First-principles data

Q: What does r2SCAN give for monoclinic Ca$_{8}$PtIn$_{2}$ (C2/m, no. 12)?
A: The unit cell volume (22 atoms) is 694.1 Å³.

Task: estimate the GFN1-xTB (tight binding) result for PbSe (Cmcm) (remark: doubtful: it relaxed to a cell whose proportions differ from the given one's by over 8%).
Answer: cell volume (Z = 4) 208.0 Å³

Task: estimate the r2SCAN result for cubic GeTe.
Answer: volume of the conventional unit cell (8 atoms) 210.9 Å³

Task: estimate the r2SCAN result for orthorhombic Mg$_{2}$Ag$_{5}$In$_{2}$ (Amm2, no. 38).
Answer: volume of the conventional unit cell 337.3 Å³ and number of formula units Z 2